DFT results

| Formula | System | Method | Total energy with respect to the P63mc structure (form 1) [meV per atom] |
|---|---|---|---|
| wurtzite silicon carbide | initial structure: wurtzite | RPBE | 3.82 |